At the HSE06 with spin–orbit coupling level, the interface of Zn<sub>0.875</sub>Mg<sub>0.125</sub>S<sub>0.6875</sub>Te<sub>0.3125</sub> with aluminum arsenide (substrate: Ge(110)) shows a valence-band edge of Zn<sub>0.875</sub>Mg<sub>0.125</sub>S<sub>0.6875</sub>Te<sub>0.3125</sub> above that of AlAs of -0.234 eV, a calculated E<sub>g</sub>(Zn<sub>0.875</sub>Mg<sub>0.125</sub>S<sub>0.6875</sub>Te<sub>0.3125</sub>) of 2.060 eV and a calculated E<sub>g</sub>(AlAs) of 1.967 eV.
At the r2SCAN meta-GGA level, BaGe<sub>3</sub>Pt<sub>5</sub> (Cmcm) shows a ΔE<sub>f</sub> of -0.68 eV per atom.
At the r2SCAN+D3(BJ) level, HfSe<sub>6</sub>Te<sub>2</sub>Zr<sub>3</sub> (P3m1) (+1.5% isotropic strain within the (0001) plane) shows an out-of-plane strain normal to (0001) of -0.771 %.
According to r2SCAN meta-GGA, In<sub>11</sub>Sr<sub>3</sub> (Immm) has a plasma energy ħω_p of 4.26 eV, a Fermi velocity v<sub>F</sub> (rms) of 7.39 ×10⁵ m/s, a figure of merit ρ<sub>0λ</sub> of 21.7 ×10⁻¹⁶ Ω m², a ħω_p,min of 3.95 eV, a largest principal plasma frequency of 4.43 eV and a product of resistivity and electron mean free path along the most favourable axis of 19.4 ×10⁻¹⁶ Ω m².
At the r2SCAN meta-GGA level, F<sub>6</sub>HK<sub>3</sub>Zn<sub>2</sub> (I4/mmm) shows a convex hull distance ΔE<sub>hull</sub> of 28 meV atom⁻¹, a crystal binding energy relative to isolated atoms of 3.58 eV per atom and a calculated density of 3.53 g/cm³.
According to r2SCAN meta-GGA, ZnGeF<sub>6</sub> (zinc fluorogermanate) (Fm-3m) (remark: has imaginary modes; without LO-TO splitting) has a highest-frequency Γ mode without LO–TO splitting of 699 cm⁻¹.
At the r2SCAN meta-GGA level, MnSc<sub>2</sub>Si<sub>2</sub> (C2/m) (remark: metallic, and in good metals electrons carry most of the heat) shows a Pugh ratio (K/G) of 1.31, a longitudinal elastic wave velocity (v<sub>l</sub>) of 7.23 km s⁻¹, a sound velocity v<sub>T</sub> (shear mode) of 4.44 km s⁻¹, an average speed of sound of 4.90 km s⁻¹, a θ<sub>D</sub> of 566 K and a glass limit of κ<sub>lat</sub> of 1.3 W/m-K.
At the r2SCAN meta-GGA level, Zr3CoB7 (Cmcm) shows an electric field gradient V<sub>zz</sub> at Co of 4.61 ×10²¹ V/m², a Co quadrupolar asymmetry parameter η<sub>Q</sub> of 0.53, a Co quadrupolar coupling magnitude of 46.9 MHz and a highest nuclear quadrupole resonance frequency of cobalt of 9.75 MHz.